DFT results

rev-vdW-DF2 gives cubic Zr2C (space group Fd-3m) a conventional cell volume of 824.2 Å³ and a number of formula units Z of 16.
HSE06+D3 gives InAl3Sb4 (space group I-42m) a conventional cell volume of 469.0 Å³ and a number of atoms in the cell of 16.
SCAN+rVV10 gives SrAg3Ga2 (space group P6/mmm) a conventional cell volume (Z = 1) of 121.5 Å³.
DFT (r2SCAN) predicts that CdGa4P4Se (space group R3m) has a conventional cell volume (hexagonal axes, Z = 3) of 649.0 Å³.
hybrid DFT (HSE06) gives ZnInF5 (space group C2/c) a conventional cell volume of 383.2 Å³ and a number of formula units Z of 4.
PET-OMAD-S (machine-learned potential) predicts that TiMo7 (space group P2/m) has a conventional cell volume (Z = 1) of 122.4 Å³ and a volume per atom of 15.30 Å³.
BEEF-vdW gives ErSi (space group Cmcm) a conventional cell volume (Z = 4) of 166.8 Å³.
HSE06+D3 predicts that CsLuMgS3 (space group Cmcm) has a conventional cell volume (24 atoms) of 627.1 Å³ and a volume per atom of 26.13 Å³.
r2SCAN+rVV10+SOC predicts that C10H14O4Pd (space group P-1) has a conventional cell volume (29 atoms) of 255.6 Å³ and a volume per atom of 8.814 Å³.
DFT (PBEsol) predicts that BaCa2Sn4 (space group Immm) has a conventional cell volume (Z = 2) of 442.2 Å³.
DFT (r2SCAN) gives Sn2GePb5 (space group Amm2) a conventional cell volume (16 atoms) of 604.4 Å³.
HISS predicts that LiRhAl2 (space group Fm-3m) has a conventional cell volume (Z = 4) of 212.5 Å³.
PET-OMat-S (machine-learned potential) predicts that Cd4SSe2Te (space group P3m1) has a conventional cell volume (8 atoms) of 243.7 Å³.
DFT (PBE) gives Fe2Co2PdPtMnNi (space group R3m) a conventional cell volume (hexagonal axes) of 311.8 Å³ and a number of formula units Z of 3.
MACE-MPA-0 (machine-learned potential) gives HfTi2CrC4 (space group C2/m) a conventional cell volume of 164.0 Å³ and a number of formula units Z of 2.
DFT (r2SCAN) gives Pd8Bi2P (space group Immm) a conventional cell volume (22 atoms) of 371.8 Å³.